First-principles data

With r²SCAN, we obtain for ordered CuInSe1.5S0.5 in C2 (at 300 K) a 100 × F_cubic/F_harmonic at classical thermal displacements of 22, a % of heat-carrying phonon scattering from 4ph processes of 17 and a percentage contribution of tunneling to thermal conductivity of 2.
Calculations on KGd2CuSe4 in Cmcm (at 300 K) with r2SCAN+rVV10 yield a 100 × F_cubic/F_harmonic at classical thermal displacements of 21, a % of heat-carrying phonon scattering from 4ph processes of 15 and a percentage contribution of tunneling to thermal conductivity of 7.
With r2SCAN+U, we obtain for Sr6CoRu2O12 in C2/m (at 300 K) a 100 × F_cubic/F_harmonic at classical thermal displacements of 16 and a % of heat-carrying phonon scattering from 4ph processes of 17.
With r²SCAN, we obtain for CuAu-ordered CuAlS2 (at 300 K) a 100 × F_cubic/F_harmonic at classical thermal displacements of 20, a % of heat-carrying phonon scattering from 4ph processes of 16 and a percentage contribution of tunneling to thermal conductivity of 1.
Calculations on La2O2(SO4) in C2/c (at 300 K) with r²SCAN yield a 100 × F_cubic/F_harmonic at classical thermal displacements of 14, a % of heat-carrying phonon scattering from 4ph processes of 12 and a percentage contribution of tunneling to thermal conductivity of 9.
With r²SCAN, we obtain for SrAlGeH in P3m1 (at 600 K) a 100 × F_cubic/F_harmonic at classical thermal displacements of 27 and a percentage contribution of tunneling to thermal conductivity of 2.
With r²SCAN, we obtain for CuBe2GaS4 in I-42m (at 300 K) a 100 × F_cubic/F_harmonic at classical thermal displacements of 17, a % of heat-carrying phonon scattering from 4ph processes of 10 and a percentage contribution of tunneling to thermal conductivity of 1.
With r²SCAN, we obtain for CuMg2V2O8 in P2_1/c (at 600 K) a 100 × F_cubic/F_harmonic at classical thermal displacements of 22, a % of heat-carrying phonon scattering from 4ph processes of 12 and a percentage contribution of tunneling to thermal conductivity of 21.